Calculated properties

Compound	Space group	Case	Functional	Remark	Result
BiAl2Se4	P4/nnc, No. 126	at 300 K	r2SCAN+rVV10	-	a-axis lattice thermal conductivity of a single 100 nm grain 1.3 W/(m·K); κL ∥ b (within one 100 nm grain) 1.3 W/(m·K); intragranular κ_lat along the c axis (grain size 100 nm) 3.1 W/(m·K)
Ca2MnFeO5	Pnma	at 600 K	r2SCAN+U	-	a-axis lattice thermal conductivity of a single 100 nm grain 2.3 W/(m·K); κL ∥ b (within one 100 nm grain) 2.1 W/(m·K); intragranular κ_lat along the c axis (grain size 100 nm) 2.4 W/(m·K)
BaCa3Se4	P63/mmc, No. 194	at 600 K	r2SCAN+rVV10	-	a-axis lattice thermal conductivity of a single 100 nm grain 2.1 W/(m·K); κL ∥ b (within one 100 nm grain) 2.1 W/(m·K); intragranular κ_lat along the c axis (grain size 100 nm) 1.6 W/(m·K)
NiSiF6	R-3, No. 148	at 600 K	r2SCAN+U	-	a-axis lattice thermal conductivity of a single 100 nm grain 3.3 W/(m·K); κL ∥ b (within one 100 nm grain) 3.3 W/(m·K); intragranular κ_lat along the c axis (grain size 100 nm) 4.3 W/(m·K)
SrMnO2I	Cmcm, No. 63	at 600 K	r2SCAN+U	-	a-axis lattice thermal conductivity of a single 100 nm grain 1.4 W/(m·K); κL ∥ b (within one 100 nm grain) 0.50 W/(m·K); intragranular κ_lat along the c axis (grain size 100 nm) 3.8 W/(m·K)
La4Co3MnO12	P-1, No. 2	at 300 K	r2SCAN+U	-	a-axis lattice thermal conductivity of a single 100 nm grain 3.2 W/(m·K); κL ∥ b (within one 100 nm grain) 3.1 W/(m·K); intragranular κ_lat along the c axis (grain size 100 nm) 2.6 W/(m·K)
TmP5	P21/m, No. 11	at 300 K	r2SCAN	-	a-axis lattice thermal conductivity of a single 100 nm grain 3.2 W/(m·K); κL ∥ b (within one 100 nm grain) 5.1 W/(m·K); intragranular κ_lat along the c axis (grain size 100 nm) 4.0 W/(m·K)
Gd2CuO4	Cmce, No. 64	at 600 K	r2SCAN	-	a-axis lattice thermal conductivity of a single 100 nm grain 2.1 W/(m·K); κL ∥ b (within one 100 nm grain) 3.2 W/(m·K); intragranular κ_lat along the c axis (grain size 100 nm) 3.6 W/(m·K)
HoCrO3	Pnma, No. 62	at 300 K	r2SCAN+U	-	a-axis lattice thermal conductivity of a single 100 nm grain 5.3 W/(m·K); κL ∥ b (within one 100 nm grain) 5.0 W/(m·K); intragranular κ_lat along the c axis (grain size 100 nm) 4.9 W/(m·K)
BiRh3O6	Cmmm, No. 65	at 300 K	r2SCAN	metallic, and in good metals electrons carry most of the heat; the lattice part leaves out scattering by electrons, so may be too high	a-axis lattice thermal conductivity of a single 100 nm grain 8.2 W/(m·K); κL ∥ b (within one 100 nm grain) 8.2 W/(m·K); intragranular κ_lat along the c axis (grain size 100 nm) 11 W/(m·K)
Cu2(AsO4)Cl	P21/m, No. 11	at 600 K	r2SCAN	-	a-axis lattice thermal conductivity of a single 100 nm grain 1.1 W/(m·K); κL ∥ b (within one 100 nm grain) 1.5 W/(m·K); intragranular κ_lat along the c axis (grain size 100 nm) 1.9 W/(m·K)
GeSi	Pmma, No. 51	at 600 K	r2SCAN	-	a-axis lattice thermal conductivity of a single 100 nm grain 17 W/(m·K); κL ∥ b (within one 100 nm grain) 12 W/(m·K); intragranular κ_lat along the c axis (grain size 100 nm) 9.8 W/(m·K)
TiCr5Ga2	P-4m2, No. 115	at 600 K	r2SCAN	metallic, and in good metals electrons carry most of the heat; the lattice part leaves out scattering by electrons, so may be too high	a-axis lattice thermal conductivity of a single 100 nm grain 5.2 W/(m·K); κL ∥ b (within one 100 nm grain) 5.2 W/(m·K); intragranular κ_lat along the c axis (grain size 100 nm) 4.6 W/(m·K)
MgCd2Se2S	Cmc21	at 300 K	r2SCAN+rVV10	-	a-axis lattice thermal conductivity of a single 100 nm grain 1.8 W/(m·K); κL ∥ b (within one 100 nm grain) 2.0 W/(m·K); intragranular κ_lat along the c axis (grain size 100 nm) 2.2 W/(m·K)
CuPtWO6	Pc, No. 7	at 600 K	r2SCAN	-	a-axis lattice thermal conductivity of a single 100 nm grain 3.2 W/(m·K); κL ∥ b (within one 100 nm grain) 3.0 W/(m·K); intragranular κ_lat along the c axis (grain size 100 nm) 3.4 W/(m·K)
TlGe3TaO9	P-6c2	at 300 K	r2SCAN	-	a-axis lattice thermal conductivity of a single 100 nm grain 0.73 W/(m·K); κL ∥ b (within one 100 nm grain) 0.73 W/(m·K)
MgFeV(P2O7)2	P1, No. 1	at 600 K	r2SCAN+U	-	a-axis lattice thermal conductivity of a single 100 nm grain 1.9 W/(m·K); κL ∥ b (within one 100 nm grain) 1.6 W/(m·K); intragranular κ_lat along the c axis (grain size 100 nm) 1.4 W/(m·K)
LiVO(PO4)	Pnma	at 600 K	r2SCAN+U	-	a-axis lattice thermal conductivity of a single 100 nm grain 1.8 W/(m·K); κL ∥ b (within one 100 nm grain) 2.7 W/(m·K); intragranular κ_lat along the c axis (grain size 100 nm) 2.0 W/(m·K)
Sr3LaNb3O12	R3	at 300 K	r2SCAN	-	a-axis lattice thermal conductivity of a single 100 nm grain 2.0 W/(m·K); κL ∥ b (within one 100 nm grain) 2.0 W/(m·K); intragranular κ_lat along the c axis (grain size 100 nm) 1.4 W/(m·K)
TlTbTe2	R-3m, No. 166	at 300 K	r2SCAN+rVV10	-	a-axis lattice thermal conductivity of a single 100 nm grain 1.1 W/(m·K); κL ∥ b (within one 100 nm grain) 1.1 W/(m·K); intragranular κ_lat along the c axis (grain size 100 nm) 0.78 W/(m·K)
Ti2V4O9	P-3c1, No. 165	at 300 K	r2SCAN+U	-	a-axis lattice thermal conductivity of a single 100 nm grain 8.8 W/(m·K); κL ∥ b (within one 100 nm grain) 8.8 W/(m·K); intragranular κ_lat along the c axis (grain size 100 nm) 7.8 W/(m·K)
ZnBeS2	Pmn21, No. 31	at 300 K	r2SCAN	-	a-axis lattice thermal conductivity of a single 100 nm grain 11 W/(m·K); κL ∥ b (within one 100 nm grain) 5.6 W/(m·K); intragranular κ_lat along the c axis (grain size 100 nm) 6.4 W/(m·K)
SrMnPtO6	P312, No. 149	at 300 K	r2SCAN	-	a-axis lattice thermal conductivity of a single 100 nm grain 5.5 W/(m·K); κL ∥ b (within one 100 nm grain) 5.5 W/(m·K); intragranular κ_lat along the c axis (grain size 100 nm) 2.4 W/(m·K)
HgIn4As4Se	R3m, No. 160	at 600 K	r2SCAN+rVV10	-	a-axis lattice thermal conductivity of a single 100 nm grain 1.3 W/(m·K); κL ∥ b (within one 100 nm grain) 1.3 W/(m·K); intragranular κ_lat along the c axis (grain size 100 nm) 0.48 W/(m·K)
CaZrS3	Pnma, No. 62	at 300 K	r2SCAN	-	a-axis lattice thermal conductivity of a single 100 nm grain 1.9 W/(m·K); κL ∥ b (within one 100 nm grain) 3.0 W/(m·K); intragranular κ_lat along the c axis (grain size 100 nm) 1.2 W/(m·K)
LaSeF	P63/mmc	at 300 K	r2SCAN	-	a-axis lattice thermal conductivity of a single 100 nm grain 4.2 W/(m·K); κL ∥ b (within one 100 nm grain) 4.2 W/(m·K); intragranular κ_lat along the c axis (grain size 100 nm) 3.8 W/(m·K)
YMoN3	P21/m, No. 11	at 300 K	r2SCAN	-	a-axis lattice thermal conductivity of a single 100 nm grain 6.3 W/(m·K); κL ∥ b (within one 100 nm grain) 14 W/(m·K); intragranular κ_lat along the c axis (grain size 100 nm) 5.0 W/(m·K)
SnVO4	I41md, No. 109	at 300 K	r2SCAN+U	-	a-axis lattice thermal conductivity of a single 100 nm grain 3.6 W/(m·K); κL ∥ b (within one 100 nm grain) 3.6 W/(m·K); intragranular κ_lat along the c axis (grain size 100 nm) 4.2 W/(m·K)
InP3O9	Cc, No. 9	at 300 K	r2SCAN	-	a-axis lattice thermal conductivity of a single 100 nm grain 1.4 W/(m·K); κL ∥ b (within one 100 nm grain) 1.4 W/(m·K); intragranular κ_lat along the c axis (grain size 100 nm) 1.5 W/(m·K)
Na5Dy4Si4O16F	I-4	at 300 K	r2SCAN	-	a-axis lattice thermal conductivity of a single 100 nm grain 1.3 W/(m·K); κL ∥ b (within one 100 nm grain) 1.3 W/(m·K); intragranular κ_lat along the c axis (grain size 100 nm) 1.7 W/(m·K)
LiUNbO6	P21/c, No. 14	at 300 K	r2SCAN	-	a-axis lattice thermal conductivity of a single 100 nm grain 1.5 W/(m·K); κL ∥ b (within one 100 nm grain) 3.1 W/(m·K); intragranular κ_lat along the c axis (grain size 100 nm) 3.3 W/(m·K)
Gd2Pd2O5	P42/m	at 300 K	r2SCAN	-	a-axis lattice thermal conductivity of a single 100 nm grain 3.3 W/(m·K); κL ∥ b (within one 100 nm grain) 3.3 W/(m·K); intragranular κ_lat along the c axis (grain size 100 nm) 5.4 W/(m·K)